We ran DFT (r2SCAN) on trigonal Ba3 N8 O6 P6 in #147 and found that its bulk modulus is 96 GPa.
Measurements on B2O3 (phase not stated) find a mean surface energy of 0.096 J/m² (solid). We ran DFT (r2SCAN) on a (010)-oriented surface of orthorhombic diboron trioxide in #44 and found that its surface energy is 0.47 J/m2.
When electron transport in rhombohedral barium carbodiimide is calculated with r2SCAN+SOC, the highest power factor over relaxation time (300 K) is 3.8 ×10¹⁰ W/(m K² s), the highest power factor over relaxation time (600 K) is 9.7 ×10¹⁰ W/(m K² s) and the highest power factor over relaxation time (900 K) is 15 ×10¹⁰ W/(m K² s).
We ran DFT (r2SCAN) on orthorhombic Ca1 Ga1 Rh2 Y1 in #44 and found that its field gradient Vzz (Ca) is -2.58 ×10²¹ V/m², its field gradient's asymmetry (Ca) is 0.22, its quadrupole coupling size (Ca) is 2.54 MHz, its highest NQR line (Ca) is 0.542 MHz, its field gradient Vzz (Y) is -5.94 ×10²¹ V/m² and its field gradient's asymmetry (Y) is 0.80.